{"formula": "VPd9Zn2", "sg": "P4/mmm", "xc": "r2SCAN meta-GGA", "net magnetic moment [μB per atom]": 0.00}
{"formula": "Ag2Br4F2Ru", "sg": "C2/m", "xc": "r2SCAN+rVV10", "largest spin moment within a sphere [μB]": 1.08}
{"formula": "Ac2LiO4Rb", "sg": "Cmcm", "xc": "r2SCAN meta-GGA", "hole mass (along a) [m_e]": 1.8, "hole mass (along b) [m_e]": 4.0, "hole mass (along c) [m_e]": 5.1}
{"formula": "Ga4LaPdRh2", "sg": "R-3m", "xc": "r2SCAN meta-GGA", "absorption of a small sphere in water (400 to 700 nm) [μm²/μm³]": 20, "absorption of a small sphere in water (700 to 1350 nm) [μm²/μm³]": 6.0}
{"formula": "Pt5W", "sg": "P-62m", "xc": "SevenNet-0 (machine-learned potential)", "lowest optical phonon at the zone centre (negative if imaginary) [cm⁻¹]": 58.39}
{"formula": "HfN5Sc4", "sg": "Immm", "case": "neutral vacant nitrogen site, 4j site at (0.5, 0, 0.3), N-rich conditions", "xc": "r2SCAN meta-GGA", "formation energy [eV]": 4.41}
{"formula": "TbIr2B2", "sg": "Fddd", "xc": "r2SCAN meta-GGA", "unscreened plasma energy of free electrons [eV]": 4.23, "least unscreened plasma energy over polarisations [eV]": 3.60, "lowest plasmon [eV]": 17.47, "sunlight absorbed by an opaque piece [%]": 52, "daylight through a 10 nm film [%]": 37, "width of hyperbolic range [eV]": 0.00}
{"formula": "As3B5In2N4", "sg": "Cm", "xc": "r2SCAN meta-GGA", "volume [Å³ per atom]": 13.2}
{"formula": "HfSe3(001) on a Ta3N5(001) substrate", "xc": "r2SCAN+rVV10 with HSE06 band edges", "valence offset (film less substrate) [eV]": -0.85, "conduction offset (film less substrate) [eV]": -2.25}
{"formula": "ClLuO", "sg": "R-3m", "xc": "r2SCAN meta-GGA", "r2SCAN gap without the coupling [eV]": 4.97}
{"formula": "Na2Ta4O11", "sg": "R-3c", "xc": "r2SCAN meta-GGA", "remark": "without LO-TO splitting", "highest zone-center phonon frequency [cm⁻¹]": 892}
{"formula": "yavapaiite-type BaGeO8P2", "sg": "C2/m", "case": "(100) slab, O-terminated, with O and P beneath", "xc": "r2SCAN meta-GGA", "surface energy [J/m²]": 0.91}
{"formula": "EuNi2Si2", "sg": "I4/mmm", "xc": "DFT (PBEsol)", "resistivity at 300 K [μΩ cm]": 22.0}
{"formula": "Zn2GaO2N", "sg": "Cmc21", "case": "N on O's site, in equilibrium with the phases into which the crystal would decompose", "xc": "r2SCAN with HSE06 band edges", "formation energy with Fermi level at valence band top (charge +1) [eV]": 2.16, "formation energy with Fermi level at valence band top (charge 0) [eV]": 2.06, "formation energy with Fermi level at valence band top (charge -1) [eV]": 3.40}
{"formula": "BaS6Sn2Zn", "sg": "C2/c", "xc": "r2SCAN+rVV10", "mean electron effective mass [electron masses]": 0.42}
{"formula": "HoPrSe3", "sg": "Cmcm", "xc": "r2SCAN+rVV10", "mean Bader charge (Pr) [e]": 1.89, "mean Bader charge (Ho) [e]": 1.88, "mean Bader charge (Se) [e]": -1.26}
{"formula": "Sr2TaO4", "sg": "I4/mmm", "xc": "HSE06 hybrid DFT", "sizes of the largest moments within atomic spheres (Ta) [μB]": 0.20}
{"formula": "K2CaNpSe4", "sg": "P2/m", "xc": "r2SCAN+rVV10", "other spins edge below the valence band top [eV]": 0.33, "other spins edge above the conduction band bottom [eV]": 0.85}
{"formula": "KSi", "sg": "I41/acd", "xc": "r2SCAN meta-GGA", "elastic constant (C11) [GPa]": 31.4, "elastic constant (C12) [GPa]": 11.8, "elastic constant (C13) [GPa]": 12.0, "elastic constant (C33) [GPa]": 35.3, "elastic constant (C44) [GPa]": 12.2, "elastic constant (C66) [GPa]": 12.8}
{"formula": "VZnAl2", "sg": "I-4m2", "xc": "DFT (PBEsol)", "lowest optical phonon at the zone centre (negative if imaginary) [cm⁻¹]": 177.1}
{"formula": "As substituting for Si at the NiSi(212)/Si(001) interface", "case": "1.69×10¹⁴/cm²", "xc": "HSE06 hybrid DFT", "remark": "a nearly equal site gives another shift; the contact is strongly strained; an idealized interface; the same calculation in r2SCAN failed its lab check", "energy relative to the main interface site (in place of Si, in the interior of Si) [eV]": 0.78, "energy relative to the main interface site (in place of Si, in the third atomic layer of Si) [eV]": 0.11, "energy relative to the main interface site (in place of Si, in the second atomic layer of Si) [eV]": 0.00, "energy relative to the main interface site (in place of Si, in the first atomic layer of Si) [eV]": 0.04, "energy relative to the main interface site (in place of Si, in the interior of NiSi) [eV]": 0.83}
{"formula": "HgI4Li2", "sg": "I-42m", "xc": "r2SCAN+rVV10 shifted to the HSE06 gap", "refractive index at 589 nm (across c)": 2.19, "refractive index at 589 nm (along c)": 2.15}
{"formula": "Sc2Se3", "sg": "P21/m", "xc": "r2SCAN+rVV10 shifted to the HSE06 gap", "refractive index at 589 nm (at 37° from c)": 3.05, "refractive index at 589 nm (at 49° from a)": 3.31, "refractive index at 589 nm (along b)": 3.34}
{"formula": "Pb on AlGaN2(0001)", "xc": "r2SCAN with HSE06 band edges", "remark": "this method failed its lab check", "electron barrier [eV]": 1.54, "hole barrier [eV]": 2.65}